Simulation summary

[DFT-r2SCAN] Ge3 Pd2 Y2 [Cmcm]: EFG tensor eigenvalue V_zz for Pd = -2.17 ×10²¹ V/m², quadrupole asymmetry parameter for palladium = 0.16, Pd quadrupolar coupling constant C_Q (absolute value) = 34.6 MHz, maximum palladium nuclear quadrupole resonance (NQR) frequency = 10.3 MHz
[DFT-r2SCAN] Fe4 Si2 Ti1 [P4₂/mnm]: EFG tensor eigenvalue V_zz for Si = -2.47 ×10²¹ V/m², quadrupole asymmetry parameter for silicon = 0.99
[DFT-r2SCAN] Ba1 Hf1 Ni1 S3 [Cmcm]: EFG tensor eigenvalue V_zz for Ba = -6.74 ×10²¹ V/m², quadrupole asymmetry parameter for barium = 0.92, Ba quadrupolar coupling constant C_Q (absolute value) = 38.5 MHz, maximum barium nuclear quadrupole resonance (NQR) frequency = 21.8 MHz, EFG tensor eigenvalue V_zz for Ni = -1.91 ×10²¹ V/m², quadrupole asymmetry parameter for nickel = 0.66
[DFT-r2SCAN] ScRh2In [P4/mmm]: EFG tensor eigenvalue V_zz for In = 3.82 ×10²¹ V/m², quadrupole asymmetry parameter for indium = 0.00, In quadrupolar coupling constant C_Q (absolute value) = 71.3 MHz, maximum indium nuclear quadrupole resonance (NQR) frequency = 11.9 MHz
[DFT-r2SCAN] Fe1 Ga5 Rh6 [Cmmm]: EFG tensor eigenvalue V_zz for Fe = 0.67 ×10²¹ V/m², quadrupole asymmetry parameter for iron = 0.79
[r2SCAN+U] Co1 F6 In1 Na1 [P3̄1c]: EFG tensor eigenvalue V_zz for Na = 0.163 ×10²¹ V/m², quadrupole asymmetry parameter for sodium = 0.00, Na quadrupolar coupling constant C_Q (absolute value) = 0.409 MHz, maximum sodium nuclear quadrupole resonance (NQR) frequency = 0.205 MHz, EFG tensor eigenvalue V_zz for Co = 9.65 ×10²¹ V/m², quadrupole asymmetry parameter for cobalt = 0.00
[r2SCAN+U] Ba3 Np2 O9 Sc1 [Cm]: EFG tensor eigenvalue V_zz for Sc = 0.67 ×10²¹ V/m², quadrupole asymmetry parameter for scandium = 0.31, Sc quadrupolar coupling constant C_Q (absolute value) = 3.59 MHz, maximum scandium nuclear quadrupole resonance (NQR) frequency = 0.762 MHz
[DFT-r2SCAN] Au1 Ge1 Mg2 [P4/mmm]: EFG tensor eigenvalue V_zz for Mg = 0.13 ×10²¹ V/m², quadrupole asymmetry parameter for magnesium = 0.00, Mg quadrupolar coupling constant C_Q (absolute value) = 0.634 MHz, maximum magnesium nuclear quadrupole resonance (NQR) frequency = 0.190 MHz, EFG tensor eigenvalue V_zz for Ge = -4.09 ×10²¹ V/m², quadrupole asymmetry parameter for germanium = 0.00
[DFT-r2SCAN] Cu1 Ni5 Pt4 [C2/m]: EFG tensor eigenvalue V_zz for Cu = -0.60 ×10²¹ V/m², quadrupole asymmetry parameter for copper = 0.92, Cu quadrupolar coupling constant C_Q (absolute value) = 3.17 MHz, maximum copper nuclear quadrupole resonance (NQR) frequency = 1.79 MHz
[DFT-r2SCAN] Pt1 Rh1 Y1 [Imma]: EFG tensor eigenvalue V_zz for Y = -0.23 ×10²¹ V/m², EFG tensor eigenvalue V_zz for Rh = -6.90 ×10²¹ V/m², quadrupole asymmetry parameter for rhodium = 0.24
[DFT-r2SCAN] C1 N1 Nb4 [C2/m]: EFG tensor eigenvalue V_zz for C = 0.09 ×10²¹ V/m², quadrupole asymmetry parameter for carbon = 0.82, EFG tensor eigenvalue V_zz for N = 0.27 ×10²¹ V/m², quadrupole asymmetry parameter for nitrogen = 0.80, N quadrupolar coupling constant C_Q (absolute value) = 0.136 MHz, maximum nitrogen nuclear quadrupole resonance (NQR) frequency = 0.129 MHz
[DFT-r2SCAN] Li1 Nb3 O8 [C2/c]: EFG tensor eigenvalue V_zz for Li = -0.034 ×10²¹ V/m², quadrupole asymmetry parameter for lithium = 0.77, Li quadrupolar coupling constant C_Q (absolute value) = 0.032 MHz, maximum lithium nuclear quadrupole resonance (NQR) frequency = 0.018 MHz
[DFT-r2SCAN] Ag1 Pd1 Zr4 [Cmmm]: EFG tensor eigenvalue V_zz for Pd = -6.79 ×10²¹ V/m², quadrupole asymmetry parameter for palladium = 0.11, Pd quadrupolar coupling constant C_Q (absolute value) = 108 MHz, maximum palladium nuclear quadrupole resonance (NQR) frequency = 32.4 MHz, EFG tensor eigenvalue V_zz for Ag = -6.25 ×10²¹ V/m², quadrupole asymmetry parameter for silver = 0.13
[DFT-r2SCAN] Mn4AlSnC2 [P-6m2]: EFG tensor eigenvalue V_zz for Al = -2.80 ×10²¹ V/m², quadrupole asymmetry parameter for aluminum = 0.00, Al quadrupolar coupling constant C_Q (absolute value) = 9.92 MHz, maximum aluminum nuclear quadrupole resonance (NQR) frequency = 2.98 MHz, EFG tensor eigenvalue V_zz for Sn = -14.9 ×10²¹ V/m², quadrupole asymmetry parameter for tin = 0.00
[r2SCAN+rVV10] Ba1 F1 Sn1 Te2 [P4/nmm]: EFG tensor eigenvalue V_zz for Ba = 5.19 ×10²¹ V/m², quadrupole asymmetry parameter for barium = 0.00, Ba quadrupolar coupling constant C_Q (absolute value) = 29.6 MHz, maximum barium nuclear quadrupole resonance (NQR) frequency = 14.8 MHz, EFG tensor eigenvalue V_zz for Sn = -15.8 ×10²¹ V/m², quadrupole asymmetry parameter for tin = 0.00
[DFT-r2SCAN] Na2ZrGeSe4 [P2/m]: EFG tensor eigenvalue V_zz for Zr = -6.02 ×10²¹ V/m², quadrupole asymmetry parameter for zirconium = 0.10, Zr quadrupolar coupling constant C_Q (absolute value) = 25.6 MHz, maximum zirconium nuclear quadrupole resonance (NQR) frequency = 7.67 MHz, EFG tensor eigenvalue V_zz for Ge = 1.79 ×10²¹ V/m², quadrupole asymmetry parameter for germanium = 0.01
[DFT-r2SCAN] B2 Fe2 Rh5 Zn1 [P4/mbm]: EFG tensor eigenvalue V_zz for B = 0.44 ×10²¹ V/m², quadrupole asymmetry parameter for boron = 0.40, B quadrupolar coupling constant C_Q (absolute value) = 0.434 MHz, maximum boron nuclear quadrupole resonance (NQR) frequency = 0.223 MHz
[DFT-r2SCAN] Ag1 Ca2 Zn6 [Fm3̄m]: EFG tensor eigenvalue V_zz for Ca = 0.00 ×10²¹ V/m², EFG tensor eigenvalue V_zz for Ag = 0.00 ×10²¹ V/m², EFG tensor eigenvalue V_zz for Zn = -1.65 ×10²¹ V/m², quadrupole asymmetry parameter for zinc = 0.00, Zn quadrupolar coupling constant C_Q (absolute value) = 4.88 MHz, maximum zinc nuclear quadrupole resonance (NQR) frequency = 1.46 MHz
[DFT-r2SCAN] As4 Hf1 Ni1 Pd3 Ti1 Zr1 [Pm]: EFG tensor eigenvalue V_zz for Hf = 11.0 ×10²¹ V/m², quadrupole asymmetry parameter for hafnium = 0.97, Hf quadrupolar coupling constant C_Q (absolute value) = 897 MHz, maximum hafnium nuclear quadrupole resonance (NQR) frequency = 173 MHz, EFG tensor eigenvalue V_zz for Zr = -2.67 ×10²¹ V/m², quadrupole asymmetry parameter for zirconium = 0.02
[DFT-r2SCAN] Bi1 Cu1 O1 Se1 [P4/nmm]: EFG tensor eigenvalue V_zz for Bi = -9.43 ×10²¹ V/m², quadrupole asymmetry parameter for bismuth = 0.00, Bi quadrupolar coupling constant C_Q (absolute value) = 96.3 MHz, maximum bismuth nuclear quadrupole resonance (NQR) frequency = 16.0 MHz, EFG tensor eigenvalue V_zz for Cu = -0.87 ×10²¹ V/m², quadrupole asymmetry parameter for copper = 0.00
[DFT-r2SCAN] Al1 Ce1 Pd2 [Pnma]: EFG tensor eigenvalue V_zz for Pd = -8.52 ×10²¹ V/m², quadrupole asymmetry parameter for palladium = 0.83, Pd quadrupolar coupling constant C_Q (absolute value) = 136 MHz, maximum palladium nuclear quadrupole resonance (NQR) frequency = 37.0 MHz, EFG tensor eigenvalue V_zz for Al = 2.05 ×10²¹ V/m², quadrupole asymmetry parameter for aluminum = 0.09
[DFT-r2SCAN] Ge4 La2 Pt3 Y1 [P4̄m2]: EFG tensor eigenvalue V_zz for La = 7.25 ×10²¹ V/m², quadrupole asymmetry parameter for lanthanum = 0.47, La quadrupolar coupling constant C_Q (absolute value) = 36.1 MHz, maximum lanthanum nuclear quadrupole resonance (NQR) frequency = 7.56 MHz, EFG tensor eigenvalue V_zz for Y = 0.77 ×10²¹ V/m², quadrupole asymmetry parameter for yttrium = 0.00
[r2SCAN+rVV10] SbAt3Br2Cl6 [P-1]: EFG tensor eigenvalue V_zz for Sb = 9.87 ×10²¹ V/m², quadrupole asymmetry parameter for antimony = 0.60, Sb quadrupolar coupling constant C_Q (absolute value) = 130 MHz, maximum antimony nuclear quadrupole resonance (NQR) frequency = 36.7 MHz, EFG tensor eigenvalue V_zz for Br = 75.1 ×10²¹ V/m², quadrupole asymmetry parameter for bromine = 0.05
[DFT-r2SCAN] double perovskite Ba₂ScNbO₆: EFG tensor eigenvalue V_zz for Ba = 0.00 ×10²¹ V/m², EFG tensor eigenvalue V_zz for Sc = 0.00 ×10²¹ V/m², EFG tensor eigenvalue V_zz for Nb = 0.00 ×10²¹ V/m², EFG tensor eigenvalue V_zz for O = 0.23 ×10²¹ V/m², quadrupole asymmetry parameter for oxygen = 0.00, O quadrupolar coupling constant C_Q (absolute value) = 0.140 MHz